Simulation summary

Task: estimate the DFT (r2SCAN) result for BeZn4S5 in I-4m2.
Answer: equilibrium volume at 300 K 18.66 Å3/atom, ρ(300 K) 3.83 g/cc, B_static 82 GPa, 0 K bulk modulus 80 GPa, 300 K bulk modulus 79 GPa and heat capacity at constant pressure (T = 300 K) 220 J/(mol K)

Task: estimate the PBEsol+DMFT result for NiIrZr2Ge4 in Pm.
Answer: electronic specific heat coefficient C_el/T 6.176 mJ/(mol K²)

Q: What does DFT (r2SCAN) give for Ni3Sc2B6 in Cmmm?
A: The E above hull is 10 meV per atom, the energy of cohesion is 6.00 eV/atom, the density of states at the Fermi level is 0.40 per eV per atom, the unenhanced Sommerfeld coefficient γ is 10.3 mJ/(mol K²) and the mass density is 5.21 g/cc.

Q: What does r2SCAN+rVV10 give for MnLa2BaSe5 in I4/mcm?
A: The S_vib at 50 K is 63.0 J/(mol K), the S_vib at 100 K is 162.0 J/(mol K), the S_vib at 200 K is 296.1 J/(mol K), the S_vib at 298 K is 380.7 J/(mol K), the S_vib at 600 K is 535.5 J/(mol K) and the S_vib at 1000 K is 648.9 J/(mol K).

Q: What does r2SCAN+U give for Mn7CaO12 in Im-3?
A: The heat capacity at 50 K and constant volume is 44 J/(mol K), the heat capacity at 100 K and constant volume is 142 J/(mol K), the heat capacity at 200 K and constant volume is 308 J/(mol K), the heat capacity at 298 K and constant volume is 390 J/(mol K), the heat capacity at 600 K and constant volume is 468 J/(mol K) and the heat capacity at 1000 K and constant volume is 488 J/(mol K).

Q: What does DFT (r2SCAN) give for Ag3Al4 in R-3m?
A: The E above hull is 14 meV per atom, the energy of cohesion is 3.30 eV/atom, the density of states at the Fermi level is 0.29 per eV per atom, the unenhanced Sommerfeld coefficient γ is 4.83 mJ/(mol K²) and the mass density is 6.22 g/cc.

Q: What does DFT (r2SCAN) give for Rh5NiMg2B2 in P4/mbm?
A: The E above hull is 0.0 meV per atom, the energy of cohesion is 5.26 eV/atom, the density of states at the Fermi level is 0.37 per eV per atom, the unenhanced Sommerfeld coefficient γ is 8.8 mJ/(mol K²) and the mass density is 8.58 g/cc.

Q: What does PBEsol+DMFT give for Au2W3Ti3 in R32 (remark: doubtful: differences from other cells or methods may come from unequal k-meshes, smearings or other settings)?
A: The electronic specific heat coefficient C_el/T is 20.832 mJ/(mol K²).

Q: What does r2SCAN+U+rVV10 give for VO(SeO3)·H2O in P-1?
A: The S_vib at 50 K is 9.9 J/(mol K), the S_vib at 100 K is 37.8 J/(mol K), the S_vib at 200 K is 99.9 J/(mol K), the S_vib at 298 K is 152.1 J/(mol K), the S_vib at 600 K is 270.0 J/(mol K) and the S_vib at 1000 K is 368.1 J/(mol K).

Task: estimate the DFT (r2SCAN) result for HfTi2Ni3PdAs4 in Pm.
Answer: E above hull 31 meV per atom, energy of cohesion 4.87 eV/atom, density of states at the Fermi level 0.21 per eV per atom, unenhanced Sommerfeld coefficient γ 5.4 mJ/(mol K²), mass density 8.35 g/cc and E_form (SOC) -0.753 eV/atom

Task: estimate the DFT (r2SCAN) result for Ca3In12Ga in P4/mmm.
Answer: energy of cohesion 2.65 eV/atom, density of states at the Fermi level 0.38 per eV per atom, unenhanced Sommerfeld coefficient γ 14.2 mJ/(mol K²) and mass density 6.41 g/cc

Task: estimate the r2SCAN+rVV10 result for CuIrBa2 in R3m.
Answer: E above hull 26 meV per atom, energy of cohesion 4.19 eV/atom, density of states at the Fermi level 0.35 per eV per atom, unenhanced Sommerfeld coefficient γ 3.28 mJ/(mol K²), mass density 6.41 g/cc and E_form (SOC) -0.132 eV/atom

Q: What does DFT (r2SCAN) give for Al7V3 in C2/m?
A: The E above hull is 75 meV per atom, the energy of cohesion is 4.17 eV/atom, the density of states at the Fermi level is 0.45 per eV per atom, the unenhanced Sommerfeld coefficient γ is 10.6 mJ/(mol K²) and the mass density is 3.89 g/cc.

Q: What does DFT (r2SCAN) give for amorphous Fe39B33Co28 (remark: a learned potential made the glass)?
A: The vibrational entropy S_vib at 300 K is 2.62 k_B per atom and the zero-point energy (ZPE) is 57.9 meV per atom.

Task: estimate the DFT (r2SCAN) result for Pd8SnSi2 in C2/m.
Answer: E above hull 39 meV per atom, energy of cohesion 4.70 eV/atom, density of states at the Fermi level 0.35 per eV per atom, unenhanced Sommerfeld coefficient γ 9.0 mJ/(mol K²), mass density 10.18 g/cc and E_form (SOC) -0.566 eV/atom

Task: estimate the PBEsol+DMFT result for GaMn2W(110) in Fm-3m (4.1 Å thick).
Answer: electronic specific heat coefficient C_el/T 63.20 mJ/(mol K²)

Q: What does DFT (r2SCAN) give for Al3Ag2NiZrSc2 in Amm2?
A: The E above hull is 55 meV per atom, the energy of cohesion is 4.35 eV/atom, the density of states at the Fermi level is 0.58 per eV per atom, the unenhanced Sommerfeld coefficient γ is 12.24 mJ/(mol K²) and the mass density is 5.57 g/cc.

Task: estimate the DFT (r2SCAN) result for RuScK2O6 in Fm-3m.
Answer: lowest ω_opt(Γ) (< 0 if imaginary) 150.8 cm-1, direction-averaged CLTE at 300 K 8.191 ppm/°C, Grüneisen coefficient at a temperature of 300 K 1.349, constant-pressure heat capacity (Cp) at 300 K 202.8 J/(mol K) and S_298.15 199.3 J/(mol K)

Task: estimate the PBEsol+DMFT result for Ga2NiRh3 in P-3m1 (-3% uniaxial deformation along [1-100]).
Answer: electronic specific heat coefficient C_el/T 27.462 mJ/(mol K²)

Q: What does r2SCAN+rVV10 give for an amorphous solid of 6.6% La2O3, 3.5% Nb2O5, 19.4% B2O3, 8.1% SiO2, 62.4% MgO by moles (remark: a learned potential made the glass)?
A: The vibrational entropy S_vib at 300 K is 1.94 k_B per atom and the zero-point energy (ZPE) is 90.9 meV per atom.

Task: estimate the DFT (r2SCAN) result for Ir5LaSi2 in Immm.
Answer: E above hull 52 meV per atom, energy of cohesion 6.84 eV/atom, density of states at the Fermi level 0.66 per eV per atom, unenhanced Sommerfeld coefficient γ 12.48 mJ/(mol K²), mass density 14.77 g/cc and E_form (SOC) -0.720 eV/atom

Q: What does DFT (r2SCAN) give for Pd5AuP2 in Immm?
A: The E above hull is 35 meV per atom, the energy of cohesion is 4.25 eV/atom, the density of states at the Fermi level is 0.39 per eV per atom, the unenhanced Sommerfeld coefficient γ is 7.44 mJ/(mol K²), the mass density is 10.54 g/cc and the E_form (SOC) is -0.404 eV/atom.

Q: What does r2SCAN+U give for Na3Mn2SbO6 in C2/m?
A: The S_vib at 50 K is 11 J/(mol K), the S_vib at 100 K is 54 J/(mol K), the S_vib at 200 K is 158 J/(mol K), the S_vib at 298 K is 247 J/(mol K), the S_vib at 600 K is 434 J/(mol K) and the S_vib at 1000 K is 582 J/(mol K).

Q: What does PET-OMAD-S (machine-learned potential) give for Zr4CN3 in Cmmm?
A: The lowest ω_opt(Γ) (< 0 if imaginary) is 157.2 cm-1, the direction-averaged CLTE at 300 K is 6.218 ppm/°C, the Grüneisen coefficient at a temperature of 300 K is 1.632, the constant-pressure heat capacity (Cp) at 300 K is 156.16 J/(mol K) and the S_298.15 is 145.52 J/(mol K).